compound  space group  case  theory  remark  result
Ag6 Al1 Ga1 Sn8 Sr4  I-42m, #121  -  PET-OMat-S (machine-learned potential)  -  maximum phonon frequency at Γ (simulation cell) 225.0 1/cm
Rh5Co  P4/mmm  at 3 GPa  PET-OMat-S (machine-learned potential)  -  maximum phonon frequency at Γ (simulation cell) 250.1 1/cm
cadmium aluminum sulfide  I4/m, #87  -  HSE06  -  maximum phonon frequency at Γ (simulation cell) 497.2 1/cm
Bi4 Rh4 S1 Se3  R3, #146  -  HSE06  -  maximum phonon frequency at Γ (simulation cell) 302.9 1/cm; ΔH_mix relative to RhBiSe (P213) and RhBiS (P213) 6.610 meV/atom
Ca2 Mg2 S1 Se3  Amm2, #38  -  HSE06  -  maximum phonon frequency at Γ (simulation cell) 355.6 1/cm
Hf6 Pd1 Sb1  Pm-3, #200  -  PBEsol  -  maximum phonon frequency at Γ (simulation cell) 217.8 1/cm; VRH Poisson's ratio 0.304; vL (polycrystal) 3.894 km s⁻¹; transverse acoustic velocity vT in polycrystalline form 2.067 km s⁻¹; θD^el 253.3 K
S1 Se2 Te1 W2  Cm, #8  -  r2SCAN+rVV10  -  maximum phonon frequency at Γ (simulation cell) 404.2 1/cm; ΔH_mix relative to W2S3Te (Imm2) and W2Se3Te (Imm2) 8.111 meV/atom
S2 Sb2 Te1  C2/m, #12  -  PET-OMAD-S+D3(BJ) (machine-learned potential)  -  maximum phonon frequency at Γ (simulation cell) 267.1 1/cm
BZO  R-3, #148  -  r²SCAN  -  maximum phonon frequency at Γ (simulation cell) 649.2 1/cm
KCdSbBrCl5  P1  -  r²SCAN  -  maximum phonon frequency at Γ (simulation cell) 239.9 1/cm; ΔH_mix relative to KCdSbCl6 (P312) and KCdSbBr6 (P312) 0.045 meV/atom
Pu2InSi  P4/mmm  -  PBEsol  not the ground state  maximum phonon frequency at Γ (simulation cell) 219.8 1/cm; maximum local spin moment 5.097 μB
Ga2 S1 Te2  Cc, #9  -  PBEsol  -  maximum phonon frequency at Γ (simulation cell) 362.1 1/cm; hole eff. mass (directional harmonic avg.) 0.343 m_0
Ga2 S1 Se2  Cm, #8  -  HSE06  -  maximum phonon frequency at Γ (simulation cell) 378.1 1/cm; ΔH_mix relative to Ga2S3 (Cm) and Ga2Se3 (Cm) 7.074 meV/atom
Li2 Ru1 Sc3  P4/mmm, #123  -  HSE06  doubtful  maximum phonon frequency at Γ (simulation cell) 339.4 1/cm
Nb1 Pt3  Pm-3m, #221  -  MACE-MPA-0 (machine-learned potential)  -  maximum phonon frequency at Γ (simulation cell) 167.9 1/cm
Al2 As3 B4 P1 Sb2  Cm, #8  -  HSE06  -  maximum phonon frequency at Γ (simulation cell) 687.8 1/cm; ΔH_mix relative to AlB2P2Sb (P3m1) and AlB2As2Sb (P3m1) -23.32 meV/atom
Co2 La1 Sb2  Fmmm, #69  -  SevenNet-0 (machine-learned potential)  -  maximum phonon frequency at Γ (simulation cell) 219.2 1/cm
BaMgSO  P21/m  on the lattice of BaMnSO  CHGNet 0.3.0 (machine-learned potential)  -  maximum phonon frequency at Γ (simulation cell) 570.4 1/cm
Ca1 Co1 La2 Ni1  Pm, #6  -  MACE-MPA-0 (machine-learned potential)  -  maximum phonon frequency at Γ (simulation cell) 152.9 1/cm; ΔH_mix relative to CaLa2Ni2 (Cmmm) and CaLa2Co2 (Cmmm) 6.171 meV/atom
Ga4NSb2As  I-42m  -  PBEsol  -  maximum phonon frequency at Γ (simulation cell) 497.1 1/cm
Cl4 Pb5 Si2 Sr1  C2/m, #12  -  PET-MAD-S 1.6 (machine-learned potential)  -  maximum phonon frequency at Γ (simulation cell) 314.1 1/cm